Calculated properties

## Cl4 K2 S1 (space group I4/mmm)
vdW-DF2 results
volume of the unit cell (Z = 2): 419.5 Å³

## Ag1 Ba1 F1 Se1 (space group P4/nmm)
r2SCAN meta-GGA results
unit cell volume: 179.9 Å³
number of atoms in the cell: 8

## C1 N1 Ru2 W2 (space group Pm)
PET-OMat-S (machine-learned potential) results
unit cell volume: 70.53 Å³
number of formula units Z: 1

## Pt8Si3 (space group Cmmm)
r2SCAN meta-GGA results
volume of the conventional unit cell: 339.0 Å³
number of atoms in the cell: 22

## Ni1 Pt1 Ti2 (space group P4mm)
DFT (PBEsol) results
volume of the conventional unit cell (4 atoms): 57.57 Å³

## Hg1 O1 (space group R3m)
HSE06 hybrid DFT results
volume of the unit cell (hexagonal axes): 316.1 Å³
number of formula units Z: 9

## Dy8Fe5C12 (space group C2/m)
DFT (PBE) results
unit cell volume: 710.5 Å³
number of formula units Z: 2
volume per atom: 14.21 Å³

## Sc3PdAl3Si2 (space group P-62m)
r2SCAN meta-GGA results
volume of the conventional unit cell: 153.5 Å³
number of atoms in the cell: 9

## Co2 Ni1 Pd1 Zr8 (space group P422)
MS-PBEl results
cell volume V: 223.8 Å³
number of formula units Z: 1

## O2 Ru1 (space group Pa-3)
BLYP results
cell volume (Z = 4): 120.4 Å³

## trigonal Se
DFT (PBE) results
remark: doubtful
conventional cell volume (3 atoms): 88.83 Å³

## Nb1 Pt1 S6 Sn1 (space group P3m1)
HSE06+D3(BJ) results
unit-cell volume: 171.4 Å³
number of formula units Z: 1

## In2 S1 (space group R-3m)
PET-MAD-S 1.6 (machine-learned potential) results
volume of the conventional unit cell (hexagonal axes, 18 atoms): 466.3 Å³

## Mg2 Pb2 S1 Se3 (space group P4mm)
PET-OMat-S (machine-learned potential) results
conventional cell volume: 201.7 Å³
number of atoms in the cell: 8

## Hg1 S2 Zn1 (space group Pmn2_1)
r2SCAN meta-GGA results
unit-cell volume: 188.3 Å³
number of formula units Z: 2

## Dy4B7N7Cl12 (space group P3)
r2SCAN+rVV10 results
volume of the conventional unit cell: 594.3 Å³
number of formula units Z: 1